Computed values

According to r2SCAN, wurtzite ZnO has a cell volume of 47.24 Å³ and a number of formula units Z of 2.

According to SevenNet-0 (machine-learned potential), MgZnSi2O6 [C2/c] has a unit cell volume (40 atoms) of 574.9 Å³.

At the PBE+D3 level, In2SeS [P63mc] shows a unit cell volume of 226.7 Å³, a number of formula units Z of 2 and a volume per atom of 28.34 Å³.

According to PET-MAD-S 1.6 (machine-learned potential), Ti2BiAs3 [Fmm2] has a unit-cell volume of 457.2 Å³ and a number of atoms in the cell of 24.

According to PET-OMat-S (machine-learned potential), TiC [P63/mmc] has a volume of the conventional unit cell of 43.21 Å³, a number of atoms in the cell of 4 and a volume per atom of 10.80 Å³.

At the r2SCAN level, Ba2Al5As5 [P3m1] shows a cell volume of 310.0 Å³ and a number of formula units Z of 1.

According to HSE06, Hf2N2S [P-3m1] has a unit cell volume (Z = 1) of 71.10 Å³.

At the AM05 level, A15 Nb3Al [Pm-3n] shows a unit cell volume of 136.3 Å³, a number of formula units Z of 2 and a volume per atom of 17.03 Å³.

At the PBE+U level, GdPdIn4 [P21/m] shows a cell volume (12 atoms) of 286.0 Å³.

At the GAM level, Li3PO4 [I-42m] shows a cell volume of 160.5 Å³, a number of formula units Z of 2 and a volume per atom of 10.03 Å³.

At the r2SCAN level, face-centered cubic Au shows a unit cell volume of 71.23 Å³ and a number of atoms in the cell of 4.

At the LDA level, AuMn2TiO4 [Pmmm] shows a unit cell volume (8 atoms) of 89.07 Å³.

According to r2SCAN+rVV10, Bi2Hf5S13 [R-3m] has a cell volume V (hexagonal axes, Z = 3) of 1400 Å³ and a volume per atom of 23.33 Å³.

At the r2SCAN level, Na3LuF7 [Cm] shows a unit cell volume (22 atoms) of 300.1 Å³.

According to PBEsol, ordered MgS0.5Se0.5 [R-3m] has a cell volume (hexagonal axes) of 225.0 Å³ and a number of atoms in the cell of 12.

According to PBEsol, Ag2Te [I4/mmm] has a unit cell volume of 142.2 Å³ and a number of formula units Z of 2.

At the r2SCAN level, BaNp4O12 [C2/m] shows a volume of the unit cell (34 atoms) of 597.0 Å³.

At the HSE06 level, Ba4SiGe3N8 [P-4] shows a unit-cell volume of 244.9 Å³ and a number of formula units Z of 1.

According to r2SCAN, Mn2Ni4Al3 [I4/mmm] has a cell volume of 219.8 Å³ and a number of atoms in the cell of 18.

According to PBE, NbB3C3 [Pm-3n] has a unit cell volume of 106.0 Å³, a number of formula units Z of 2 and a volume per atom of 7.570 Å³.

According to r2SCAN, Mg4ZnS4Se [R3m] has a volume of the unit cell (hexagonal axes) of 678.9 Å³ and a number of formula units Z of 3.

At the r2SCAN+rVV10 level, MgCr2Te4 [Fd-3m] shows a conventional cell volume (Z = 8) of 1550 Å³.

At the r2SCAN+U level, Li5Cu2Fe5O12 [C2] shows a conventional cell volume (Z = 2) of 444.0 Å³.

At the r2SCAN level, Zr4CoNi3 [Pmm2] shows a unit-cell volume of 131.5 Å³, a number of formula units Z of 1 and a volume per atom of 16.44 Å³.